Calculated properties

Q: What does r²SCAN give for Sr₂Ti₂Sb₂OF₂ (space group I4/mmm)?
A: The DOS at E_F is 0.022 per eV per atom.

Task: estimate the r²SCAN result for the Pt-Ag compound PtAg₃ (space group C2/m).
Answer: DOS at E_F 0.32 per eV per atom

Task: estimate the r²SCAN+rVV10 result for Zr3Bi2 (space group Pnma).
Answer: DOS at E_F 0.54 per eV per atom

Q: What does r²SCAN give for Y2RhAu (space group Amm2)?
A: The DOS at E_F is 0.61 per eV per atom.

Q: What does r²SCAN give for Zr₄CoCuP₂ (zirconium cobalt copper phosphide) (space group Pm)?
A: The DOS at E_F is 0.53 per eV per atom.

Task: estimate the r²SCAN result for the Mn-Pd-Ag compound MnPd₄Ag (space group Pmmm).
Answer: DOS at E_F 0.39 per eV per atom

Q: What does r²SCAN give for Ba4EuPt3O12 (space group C2/m)?
A: The DOS at E_F is 0.28 per eV per atom.

Q: What does r²SCAN give for the Y-Cu-Al compound Y₄CuAl₃ (space group P4/mmm)?
A: The DOS at E_F is 0.58 per eV per atom.

Task: estimate the r²SCAN result for the Ba-Mg-Ag compound Ba₅Mg₄Ag₄ (space group I4/m).
Answer: DOS at E_F 0.78 per eV per atom

Q: What does r²SCAN+rVV10 give for Rb₂CePu₂S₆ (rubidium cerium plutonium sulfide) (space group C2/m)?
A: The DOS at E_F is 0.92 per eV per atom.

Task: estimate the r²SCAN result for TiAu2Zn2 (space group Cmcm).
Answer: DOS at E_F 0.43 per eV per atom

Task: estimate the r²SCAN result for MgZn11Al (space group C2/m).
Answer: DOS at E_F 0.25 per eV per atom

Q: What does r²SCAN give for ordered Sc₃AsSe₀.₅S₁.₅ (space group C2/m)?
A: The DOS at E_F is 0.42 per eV per atom.

Task: estimate the r²SCAN result for LaAlGe (lanthanum aluminum germanide) (space group P6₃/mmc).
Answer: DOS at E_F 0.28 per eV per atom

Q: What does r²SCAN give for Sm₃NiSi₂ (samarium nickel silicide) (space group Pnma)?
A: The DOS at E_F is 0.40 per eV per atom.

Task: estimate the r²SCAN result for Zr3Ni (space group Pnma).
Answer: DOS at E_F 0.78 per eV per atom

Task: estimate the r²SCAN result for the Tm-Mg compound TmMg₂ (space group P6₃/mmc).
Answer: DOS at E_F 0.81 per eV per atom

Task: estimate the r²SCAN+rVV10 result for K₇ZrP₄ (potassium zirconium phosphide) (space group Pmn2₁).
Answer: DOS at E_F 0.79 per eV per atom

Task: estimate the r²SCAN result for YCoNiP2 (space group I-4m2).
Answer: DOS at E_F 0.36 per eV per atom

Task: estimate the r²SCAN result for Ca₂Ni₁₂Ge₇ (calcium nickel germanide) (space group P6̄).
Answer: DOS at E_F 0.65 per eV per atom

Q: What does r²SCAN give for the Y-Rh-Ga compound Y₃Rh₂Ga₉ (space group Immm)?
A: The DOS at E_F is 0.31 per eV per atom.

Q: What does r²SCAN give for SrNiZn3 (space group Pm-3m)?
A: The DOS at E_F is 0.33 per eV per atom.

Q: What does r²SCAN give for CuNiS₂ (copper nickel sulfide) (space group I4̄2d)?
A: The DOS at E_F is 0.62 per eV per atom.

Q: What does r²SCAN+rVV10 give for Cu₂Se (copper selenide) (space group C2/m)?
A: The DOS at E_F is 0.14 per eV per atom.